Ga5AlP6 (P3m1) was studied in PBEsol, where its cell volume V (Z = 1) equals 241.9 Å³ and its volume per atom equals 20.16 Å³.